Formula; Symmetry; Theory; Remark; Result
PtCoPd; No. 44; PET-OMat-S (machine-learned potential); -; "unit-cell volume 84.81 Å³; number of formula units Z 2"
CoFeAl4; P4/mmm; HSE; doubtful; unit-cell volume (6 atoms) 75.84 Å³
Hg₂AsI₂; No. 2; r2SCAN+D3(BJ)-ATM; -; "unit-cell volume 342.0 Å³; number of atoms in the cell 10; volume per atom 34.20 Å³"
Ti₄Mg₃; No. 191; HSE; -; unit-cell volume (Z = 1) 129.4 Å³
K₈BaSe₆; No. 121; r2SCAN+rVV10; -; unit-cell volume (30 atoms) 939.0 Å³
PbHCl; No. 129; GGA-PBEsol; -; unit-cell volume (Z = 2) 111.1 Å³
ordered LuInSe₀.₅S₂.₅; No. 8; HSE06+D3; -; unit-cell volume (20 atoms) 507.9 Å³
ordered Zr₀.₂₅Ti₀.₇₅Sb; No. 164; r²SCAN; -; "unit-cell volume (8 atoms) 183.0 Å³; volume per atom 22.87 Å³"
AuScS₂; No. 166; r2SCAN+rVV10; -; unit-cell volume (hexagonal axes, 12 atoms) 268.2 Å³
Co₂TaAl; No. 123; GGA-PBEsol; -; "unit-cell volume 49.87 Å³; number of formula units Z 1"
LiPuBr₃; No. 11; r2SCAN+rVV10; -; unit-cell volume (10 atoms) 291.3 Å³
sodium niobate; No. 161; SevenNet-0 (machine-learned potential); -; "unit-cell volume (hexagonal axes) 377.3 Å³; number of formula units Z 6"